First-principles data

compound & symmetry & functional & result \\
\hline
Al$_2$PAs & P$\bar{4}$m2 & GGA-PBEsol & volume of the unit cell 86.62 Å³; number of formula units Z 1 \\
ZrB$_{12}$ & Fm$\bar{3}$m & LDA & volume of the conventional unit cell (Z = 4) 390.5 Å³; volume per atom 7.510 Å³ \\
Ca$_2$MnFeSn$_2$ & P$\bar{4}$m2 & r²SCAN & conventional cell volume (Z = 1) 147.2 Å³ \\
SrAl$_2$Bi$_2$ & P6$_3$/mmc & PBEsol+D3 & cell volume V (10 atoms) 309.4 Å³; volume per atom 30.94 Å³ \\